DFT results

* S2Se3Sn6Te in No. 12, 119Sn Mössbauer parameters: r2SCAN+rVV10 average isomer shift relative to CaSnO3 or SnO2 3.48 mm/s
* Cl5Cs2ORh in No. 63: r2SCAN+rVV10 computed Eg (direct) 1.51 eV
* SrNi3Ti4O12 in Im-3: r2SCAN+U spin splitting between the valence band edges 0.80 eV, CBM offset between the two spin channels 0.01 eV
* Cd4HgS5 in No. 160: derived from AMSET without the carriers' screening of phonons (r2SCAN's bands fitted to HSE06's, with spin-orbit coupling), and from the phonons' Boltzmann equation (r2SCAN+rVV10) figure of merit zT at 600 K and optimal hole doping, with κl scaled from its 300 K value 0.301
* CrSn2 in No. 180, -0.75% biaxial strain in the (0001) plane: v2-sregTM magnetization M 0.85 Bohr magnetons per atom
* Pd5Zn6 in No. 71: r2SCAN lightness in the CIE L*a*b* color space 82, CIE a* 4, yellowness (b*) 9, C* 9
* Ba3Y2O5F2 in I4/mmm: r2SCAN formation energy relative to the convex hull 21 meV per atom, cohesive energy per atom 6.10 eV/atom, mass density 5.40 g cm⁻³
* AcAt3 (0001) in No. 176, 12.3 Å film: PBEsol surface electron affinity χ 3.17 eV
* Ba2LaAg5Se6 in C2/m, holes: HSE06 + spin-orbit coupling 300 K Seebeck coefficient when doped to 1e+18 carriers per cubic centimeter 452 μV/K, 300 K Seebeck coefficient when doped to 1e+19 carriers per cubic centimeter 260 μV/K, 300 K Seebeck coefficient when doped to 1e+20 carriers per cubic centimeter 104 μV/K, 300 K Seebeck coefficient when doped to 1e+21 carriers per cubic centimeter 41 μV/K
* MgP5PtSc3 in No. 164: r2SCAN+rVV10 magnetization M 0.00 Bohr magnetons per atom
* Mg2Zn3Si in R-3m: r2SCAN C11 114 GPa, C12 52.5 GPa, C13 60.2 GPa, C33 84.9 GPa, C44 19.8 GPa, C14 4.9 GPa
* Ba2CuF6 in Cmce: r2SCAN Ba 5p orbital occupancy per atom 5.9, centre of gravity of the occupied Ba 5p states with respect to the top of the valence band -10.63 eV, Cu 3d orbital occupancy per atom 9.1, centre of gravity of the occupied Cu 3d states with respect to the top of the valence band -1.98 eV, F 2p orbital occupancy per atom 5.8, centre of gravity of the occupied F 2p states with respect to the top of the valence band -3.53 eV
* As4Ga3In in No. 215, Ga_i center, in the growth that favours it most: r2SCAN+rVV10 with HSE06 band edges (remark: further charges may be stable) formation energy ΔEf with the Fermi level at the center of the bandgap 2.53 eV
* Ca3LiO6Ru in No. 167: r2SCAN mean Li on-site force constant 40 N/m, mean Ca on-site force constant 126 N/m, mean Ru on-site force constant 618 N/m, mean O on-site force constant 176 N/m
* AgY4 in No. 139: r2SCAN largest on-site spin moment (sphere-integrated) 0.14 μB
* Ag2GeS3 in No. 9, V_Ge center: r2SCAN with HSE06 band edges unpaired electron count at charge +1 1, unpaired electron count at charge 0 0.00, unpaired electron count at charge -1 1, unpaired electron count at charge -2 0.00
* Ba2SiSnZn2 in No. 187: MACE-MPA-0 (machine-learned potential) atomic volume 30.0 A^3/atom
* BeBrH in No. 36: r2SCAN+rVV10 shifted to the HSE06 gap direct optical absorption onset E_onset at 1 μm⁻¹ 6.22 eV, computed absorption edge offset above Eg 0.19 eV, direct optical absorption onset E_onset at 10 μm⁻¹ 6.86 eV, 589 nm absorption coefficient due to k-conserving transitions 0.00 per μm, ideal solar cell efficiency for a 0.5 μm thick absorber with direct absorption only 0.0 %
* B6CoLu2 in No. 55: r2SCAN PDOS(EF) of lutetium 5d orbitals per eV per atom of Lu 0.27, PDOS(EF) of lutetium 4f orbitals per eV per atom of Lu 0.007, PDOS(EF) of cobalt 3d orbitals per eV per atom of Co 0.54, PDOS(EF) of boron 2p orbitals per eV per atom of B 0.11
* Sr2YCu2GaO7 in Ima2, (411) surface, ending in Sr over Cu2O4 (out of Cu2O5) and Y2O, from the bulk band edges: HSE06 surface electron affinity χ 2.97 eV
* beta-gallium(III) oxide, (Zr_Ga–Sn_Ga) defect complex: r2SCAN (remark: at or just beyond a band edge in HSE06) charge-state transition level (2+/0) referenced to the VBM 3.41 eV
* InS3Sb in No. 62, vanadium substitutional on In: r2SCAN+rVV10 with HSE06 band edges charge-state transition level (2+/1+) referenced to the VBM 0.57 eV, charge-state transition level (2+/1+) under the CBM 1.57 eV, charge-state transition level (1+/0) referenced to the VBM 0.74 eV, charge-state transition level (1+/0) under the CBM 1.39 eV, charge-state transition level (0/1-) referenced to the VBM 1.54 eV, charge-state transition level (0/1-) under the CBM 0.59 eV
* KLaSe2 in No. 164: B3LYP computed energy gap 3.55 eV
* Mg8In2Bi in C2/m: r2SCAN closest Mg–In contact distance 3.09 angstrom, closest Mg–Bi contact distance 3.21 angstrom